At the r²SCAN+rVV10 level, K3Ce2YS6 in C2/m shows a magnetization M of 0.17 μ_B/atom.

At the r²SCAN level, EuNaS2 in R-3m, No. 166 shows a magnetization M of 1.50 μ_B/atom.

At the r²SCAN level, RhSiY in P4/nmm, No. 129 shows a magnetization M of 0.10 μ_B/atom.

At the r²SCAN level, AlC3Hf2Ta2 in P63/mmc, No. 194 shows a magnetization M of 0.00 μ_B/atom.

According to PBE, B19 TiPt in Pmma has a magnetization M of 0.00 μ_B/atom.

According to r²SCAN, AuC16O48Ti7 in P-1, No. 2 (remark: the magnetic order is undecided) has a magnetization M of 0.01 μ_B/atom.

According to r²SCAN+D3(BJ), MnFeSe2 in P-4m2 (+3% uniaxial strain along [001], other dimensions held) has a magnetization M of 1.03 μ_B/atom.

According to r²SCAN+U, BFe2O12P3 in P63/m, No. 176 has a magnetization M of 0.00 μ_B/atom.